Computed values

When Sr$_{2}$AuSb (space group No. 225) is calculated with r2SCAN+rVV10 and r2SCAN, the Frohlich constant for electrons is 0.280, the electron polaron binding energy is 4.9 meV, the electron effective mass including polaronic renormalisation is 0.18 m_e, the hole Fröhlich coupling constant is 0.242, the hole polaron stabilization energy is 4.2 meV and the m* (hole polaron) is 0.16 m_e.
We ran r2SCAN+rVV10 and r2SCAN on CrO$_{3}$ (space group No. 40) and found that its Frohlich constant for electrons is 2.73, its hole Fröhlich coupling constant is 2.02, its hole polaron stabilization energy is 199 meV, its m* (hole polaron) is 4.6 m_e and its mean longitudinal optical phonon energy is 94 meV.
We ran r2SCAN meta-GGA on SrBON (space group No. 14) and found that its Frohlich constant for electrons is 2.46, its electron polaron binding energy is 137 meV, its electron effective mass including polaronic renormalisation is 1.1 m_e, its hole Fröhlich coupling constant is 8.48 and its mean longitudinal optical phonon energy is 53 meV.
When Na2Ca3Si3O10 (space group C2/c) is calculated with r2SCAN meta-GGA, the Frohlich constant for electrons is 2.42, the electron polaron binding energy is 164 meV, the electron effective mass including polaronic renormalisation is 0.79 m_e and the mean longitudinal optical phonon energy is 66 meV.
When TaAsO$_{4}$ (space group No. 2) is calculated with r2SCAN meta-GGA, the Frohlich constant for electrons is 2.88, the electron polaron binding energy is 227 meV, the hole Fröhlich coupling constant is 3.56 and the hole polaron stabilization energy is 286 meV.
We ran r2SCAN meta-GGA on LaVN$_{3}$ (space group No. 1) and found that its Frohlich constant for electrons is 1.52, its electron polaron binding energy is 87 meV, its electron effective mass including polaronic renormalisation is 2.8 m_e, its hole Fröhlich coupling constant is 1.03, its hole polaron stabilization energy is 58 meV and its m* (hole polaron) is 1.2 m_e.
When SrTeSe$_{2}$ (space group No. 6) is calculated with r2SCAN+rVV10 and r2SCAN, the Frohlich constant for electrons is 0.829, the electron polaron binding energy is 14 meV, the electron effective mass including polaronic renormalisation is 0.30 m_e, the hole Fröhlich coupling constant is 1.14, the hole polaron stabilization energy is 20 meV and the m* (hole polaron) is 0.62 m_e.
When Na$_{3}$Ir(NO$_{2}$)$_{6}$ (space group No. 166) is calculated with r2SCAN meta-GGA, the Frohlich constant for electrons is 9.03, the hole Fröhlich coupling constant is 5.82 and the mean longitudinal optical phonon energy is 39 meV.
When Ba$_{2}$TiSnO$_{6}$ (space group No. 225) is calculated with r2SCAN meta-GGA, the Frohlich constant for electrons is 4.03, the electron polaron binding energy is 320 meV, the electron effective mass including polaronic renormalisation is 11 m_e, the hole Fröhlich coupling constant is 3.11, the hole polaron stabilization energy is 243 meV and the m* (hole polaron) is 3.7 m_e.
When Ni2In-type Rb$_{2}$S is calculated with r2SCAN+rVV10 and r2SCAN, the Frohlich constant for electrons is 2.89, the electron polaron binding energy is 65 meV, the electron effective mass including polaronic renormalisation is 0.54 m_e, the hole Fröhlich coupling constant is 4.91, the hole polaron stabilization energy is 114 meV and the mean longitudinal optical phonon energy is 21 meV.
We ran r2SCAN meta-GGA on Ba2Ag2TeSF2 (space group P4mm) and found that its Frohlich constant for electrons is 1.78, its electron polaron binding energy is 48 meV, its electron effective mass including polaronic renormalisation is 0.50 m_e and its mean longitudinal optical phonon energy is 26 meV.
We ran r2SCAN meta-GGA on H-type La$_{2}$Si$_{2}$O$_{7}$ and found that its Frohlich constant for electrons is 12.1 and its mean longitudinal optical phonon energy is 54 meV.
We ran r2SCAN+rVV10 and r2SCAN on MoP2O8 (space group P21212) and found that its Frohlich constant for electrons is 6.27, its hole Fröhlich coupling constant is 9.65 and its mean longitudinal optical phonon energy is 77 meV.
We ran r2SCAN meta-GGA on Ruddlesden-Popper SrLa$_{2}$Al$_{2}$O$_{7}$ and found that its Frohlich constant for electrons is 2.78, its electron polaron binding energy is 194 meV, its electron effective mass including polaronic renormalisation is 1.6 m_e, its hole Fröhlich coupling constant is 4.31, its hole polaron stabilization energy is 309 meV and its mean longitudinal optical phonon energy is 67 meV.
When olivine Tm$_{2}$ZnS$_{4}$ is calculated with r2SCAN meta-GGA, the Frohlich constant for electrons is 1.67, the electron polaron binding energy is 62 meV, the electron effective mass including polaronic renormalisation is 0.84 m_e, the hole Fröhlich coupling constant is 1.69, the hole polaron stabilization energy is 62 meV and the m* (hole polaron) is 0.88 m_e.
We ran r2SCAN+rVV10 and r2SCAN on Ba$_{3}$In$_{2}$As$_{4}$ (space group No. 15) and found that its Frohlich constant for electrons is 0.686, its electron polaron binding energy is 13 meV, its electron effective mass including polaronic renormalisation is 0.23 m_e, its hole Fröhlich coupling constant is 0.925, its hole polaron stabilization energy is 18 meV and its m* (hole polaron) is 0.44 m_e.
We ran r2SCAN+rVV10 and r2SCAN on stibnite (Sb$_{2}$S$_{3}$) and found that its Frohlich constant for electrons is 1.45, its electron polaron binding energy is 36 meV, its electron effective mass including polaronic renormalisation is 0.70 m_e, its hole Fröhlich coupling constant is 1.41, its hole polaron stabilization energy is 36 meV and its m* (hole polaron) is 0.85 m_e.
When CdIn$_{2}$SiAs$_{4}$ (space group No. 121) is calculated with r2SCAN+rVV10 and r2SCAN, the Frohlich constant for electrons is 0.082, the electron polaron binding energy is 2.2 meV, the electron effective mass including polaronic renormalisation is 0.049 m_e, the hole Fröhlich coupling constant is 0.247, the hole polaron stabilization energy is 6.6 meV and the mean longitudinal optical phonon energy is 27 meV.
When BaPt(BO3)2 (space group R-3) is calculated with r2SCAN meta-GGA, the Frohlich constant for electrons is 3.83, the electron polaron binding energy is 178 meV, the electron effective mass including polaronic renormalisation is 5.2 m_e, the hole Fröhlich coupling constant is 4.13, the hole polaron stabilization energy is 195 meV and the mean longitudinal optical phonon energy is 44 meV.
We ran r2SCAN meta-GGA on BaSnTeO$_{6}$ (space group No. 149) and found that its Frohlich constant for electrons is 2.48, its electron polaron binding energy is 123 meV, its electron effective mass including polaronic renormalisation is 0.76 m_e and its mean longitudinal optical phonon energy is 48 meV.
We ran r2SCAN+rVV10 and r2SCAN on defect chalcopyrite ZnIn$_{2}$Te$_{4}$ and found that its Frohlich constant for electrons is 0.277, its electron polaron binding energy is 5.7 meV, its electron effective mass including polaronic renormalisation is 0.14 m_e, its hole Fröhlich coupling constant is 0.492, its hole polaron stabilization energy is 10 meV and its m* (hole polaron) is 0.43 m_e.
When RbNd2CuS4 (space group Cmcm) is calculated with r2SCAN meta-GGA, the Frohlich constant for electrons is 1.79, the electron polaron binding energy is 58 meV, the electron effective mass including polaronic renormalisation is 0.95 m_e, the hole Fröhlich coupling constant is 2.29, the hole polaron stabilization energy is 75 meV and the mean longitudinal optical phonon energy is 32 meV.
We ran r2SCAN meta-GGA on MgBe2As2 (space group P-3m1) and found that its Frohlich constant for electrons is 0.524, its electron polaron binding energy is 21 meV, its electron effective mass including polaronic renormalisation is 0.34 m_e, its hole Fröhlich coupling constant is 0.684, its hole polaron stabilization energy is 28 meV and its m* (hole polaron) is 0.69 m_e.
When MgP$_{2}$O$_{6}$ (space group No. 15) is calculated with r2SCAN meta-GGA, the Frohlich constant for electrons is 2.00, the electron polaron binding energy is 178 meV, the electron effective mass including polaronic renormalisation is 0.75 m_e, the hole Fröhlich coupling constant is 5.18, the hole polaron stabilization energy is 479 meV and the mean longitudinal optical phonon energy is 87 meV.